cerium cadmium vanadium oxide (CeCdV2O8) [I-4m2]
functional: r2SCAN + spin-orbit coupling
E_g (r2SCAN+SOC): 1.85 eV

gamma-Fe2WO6
functional: r2SCAN+U
Fe 3d electron count per atom (filled states): 5.6
barycentre of the filled part of the Fe 3d band referenced to the valence band edge E_v: -5.69 eV
W 5d electron count per atom (filled states): 2.9
barycentre of the filled part of the W 5d band referenced to the valence band edge E_v: -4.61 eV
O 2p electron count per atom (filled states): 5.0
barycentre of the filled part of the O 2p band referenced to the valence band edge E_v: -2.90 eV

Sc4Sb3S [Cmmm]
functional: r²SCAN
magnetic moment per atom: 0.00 μB/atom

a-Ti0.43Nb0.36Ta0.21O2.285
functional: r2SCAN+rVV10
remark: a learned potential made the glass
vibrational specific heat (harmonic, T = 100 K): 0.184 J/(g K)
vibrational specific heat (harmonic, T = 150 K): 0.284 J/(g K)
vibrational specific heat (harmonic, T = 200 K): 0.363 J/(g K)
vibrational specific heat (harmonic, T = 250 K): 0.423 J/(g K)
vibrational specific heat (harmonic, T = 300 K): 0.467 J/(g K)
vibrational specific heat (harmonic, T = 400 K): 0.525 J/(g K)

C10H11NO4 [P-1]
functional: r2SCAN+rVV10
electron effective mass at 26° from [1−11]: 1.3 m_0
electron effective mass at 2° from [111]: 5.2 m_0
m_e* at 24° from a: 18 m_0

Mg2Ir2Ga3 intermetallic [C2/m]
functional: r²SCAN
stiffness matrix element C11: 141 GPa
stiffness matrix element C12: 73.7 GPa
stiffness matrix element C13: 61.2 GPa
stiffness matrix element C22: 163 GPa
stiffness matrix element C23: 108 GPa
stiffness matrix element C33: 181 GPa

BaCaAuZn [Amm2]
functional: r²SCAN
bulk modulus B: 30 GPa

CdZn3S3Se [P3m1]
functional: LDA
formation energy: -0.76 eV atom⁻¹

RbCuCl3 [C2/c]
functional: r²SCAN
calculated widest DOS gap near the Fermi level E_F: 3.525 eV
calculated energy gap between occupied and unoccupied states: 0.922 eV

wurtzite ZnO, interstitial Si diffusion, net charge +4
functional: r²SCAN
remark: this method missed its lab check
energy barrier for diffusion within the (0 0 1) plane: 2.39 eV

CdInAlGeN4 [Pc], V_N
functional: the study of a defect in DD-RSH-CAM (with r2SCAN+rVV10's lattice and size correction)
ΔE between deepest V_anion level and nearest band edge (DD-RSH-CAM): 0.87 eV

chromium cobalt boride (CrCoB) [Pnma]
functional: GGA-PBEsol
theoretical density: 7.70 g/cm^3
energy above the lowest-energy combination of other phases: -3 meV/atom
DOS at the Fermi level: 0.52 per eV per atom

monoclinic NaSbS2 [C2/c], S on Sb's site, in the growth that favours it most
functional: r2SCAN with HSE06 band edges
remark: further charges may be stable
energy of formation for net charge +1 with the electron chemical potential at the VBM: 0.57 eV
energy of formation for net charge 0 with the electron chemical potential at the VBM: 0.74 eV
energy of formation for net charge -1 with the electron chemical potential at the VBM: 0.87 eV

C17H19IN2O [P-1]
functional: r2SCAN+rVV10
electron effective mass for density of states calculations: 3.3 m_0
effective density of states for electrons at T = 300 K: 1.5e+20 per cm³
energy difference between the first and second conduction bands: 0.15 eV
effective mass of holes: 22 m_0
hole density-of-states effective mass: 13 m_0
valence band effective density of states N_v at 300 K: 1.1e+21 per cm³

rubidium plutonium bromide (Rb3PuBr7) [Cm]
functional: r2SCAN+U
energy above the convex hull: 52 meV/atom
theoretical density: 3.93 g/cm^3

magnesium zirconium nitride (MgZr4N5) [Immm]
functional: rev-vdW-DF2
N(E) within ~0.2 eV of E_F: 0.239 states/eV per atom